MgIn$_4$N$_5$ in I-4, wavelength: 633, thickness: 10 by r2SCAN+rVV10 → colour coordinate a* -2, b* color value (+ yellow, − blue) -14, C* 14, solar absorption efficiency of a flat surface 74 %, luminous transmittance in daylight (10 nm film) 89 %, width of the photon-energy range with indefinite permittivity 0.00 eV
Sr2Te5Cl2 in Cmcm, wavelength: 633, thickness: 10 by DFT (r2SCAN) → colour coordinate a* -2, b* color value (+ yellow, − blue) 4, C* 4, solar absorption efficiency of a flat surface 33 %, luminous transmittance in daylight (10 nm film) 78 %, width of the photon-energy range with indefinite permittivity 3.45 eV